GeCl$_2$F in I4/mmm was studied in MS-PBEl, where its unit cell volume (Z = 4) equals 398.2 Å³ and its volume per atom equals 24.89 Å³.
Within MACE-MPA-0 (machine-learned potential), ScGaO$_3$ in P6$_3$/mmc is found to have a unit cell volume (Z = 2) of 113.7 Å³.